Task: estimate the PET-OMat-S (machine-learned potential) result for LuTaO4 (I41/a).
Answer: conventional cell volume (24 atoms) 288.3 Å³ and volume per atom 12.01 Å³

Q: What does r²SCAN give for chalcopyrite ZnSiAs2 (I-42d)?
A: The unit cell volume is 343.4 Å³ and the number of formula units Z is 4.